Computed values

## tetragonal N3NbTiV (No. 107)
DFT-PBEsol results
unit-cell volume (12 atoms): 114.1 Å³

## Cu2GaTlS4 (I-42m)
r²SCAN+D3(BJ)-ATM results
unit-cell volume (Z = 2): 321.6 Å³

## tetragonal CoMoRu5Ta (No. 107)
DFT-PBEsol results
unit-cell volume (32 atoms): 436.7 Å³

## LiYZnPo3 (Cmc21)
r²SCAN+rVV10 results
unit-cell volume: 781.7 Å³
number of formula units Z: 4
volume per atom: 32.57 Å³

## In2Al2PSb3 (P-4m2)
PET-OMAD-S (machine-learned potential) results
unit-cell volume (8 atoms): 235.0 Å³

## trigonal AlGaIn2Sb4 (No. 156)
DFT-PBEsol results
unit-cell volume: 253.6 Å³
number of formula units Z: 1

## tetragonal CuRh4 (No. 87)
PET-OMat-S (machine-learned potential) results
unit-cell volume: 136.6 Å³
number of atoms in the cell: 10

## VPd2Al (Fm-3m)
r²SCAN+rVV10 results
remark: not the ground state
unit-cell volume (16 atoms): 232.0 Å³